DFT results

* Cu3PSe2S2 (Pmn2_1, #31), erbium substitutional on copper, site 2a at 0 0.17 0: r2SCAN with HSE06 band edges (remark: further charges may be stable) number of unpaired electrons outside 4f shells in charge state +2 0.00, number of unpaired electrons outside 4f shells in charge state +1 1, number of unpaired electrons outside 4f shells in charge state 0 0.00
* Li4TaNb3O12 (R3), Tm on Li's site, site 3a at 0 0 0.5: r2SCAN with HSE06 band edges (remark: further charges may be stable) number of unpaired electrons outside 4f shells in charge state +2 0.00, number of unpaired electrons outside 4f shells in charge state +1 1
* rock salt MgS, dysprosium substitutional on magnesium: r2SCAN with HSE06 band edges (remark: further charges may be stable) number of unpaired electrons outside 4f shells in charge state +1 0.00, number of unpaired electrons outside 4f shells in charge state 0 1
* CaZrV2O8 (I-4m2), Ho on Ca's site: r2SCAN with HSE06 band edges (remark: further charges may be stable) number of unpaired electrons outside 4f shells in charge state +1 0.00, number of unpaired electrons outside 4f shells in charge state 0 1
* MgBeS2 (I-42d, #122), thulium substitutional on magnesium: r2SCAN with HSE06 band edges (remark: further charges may be stable) number of unpaired electrons outside 4f shells in charge state +1 0.00, number of unpaired electrons outside 4f shells in charge state 0 1
* zinc blende AlN, praseodymium substitutional on aluminum: r2SCAN with HSE06 band edges number of unpaired electrons outside 4f shells in charge state +1 1, number of unpaired electrons outside 4f shells in charge state 0 0.00
* Mg2SnSiP4 (I-4), Pr on Mg's site, site 2c at 0 0.5 0.25: r2SCAN with HSE06 band edges number of unpaired electrons outside 4f shells in charge state +1 0.00, number of unpaired electrons outside 4f shells in charge state 0 1, number of unpaired electrons outside 4f shells in charge state -1 0.00
* TbSF (P4/nmm, #129), vanadium substitutional on terbium: r2SCAN with HSE06 band edges number of unpaired electrons outside 4f shells in charge state +2 0.00, number of unpaired electrons outside 4f shells in charge state +1 1, number of unpaired electrons outside 4f shells in charge state 0 2, number of unpaired electrons outside 4f shells in charge state -1 3
* Nd(SO4)(OH) (P21/c), Ca on Nd's site: r2SCAN with HSE06 band edges (remark: further charges may be stable) number of unpaired electrons outside 4f shells in charge state 0 1, number of unpaired electrons outside 4f shells in charge state -1 0.00